Simulation summary

Cs2S [Fm-3m, #225]; DFT (r2SCAN); cell volume V (12 atoms): 545.0 Å³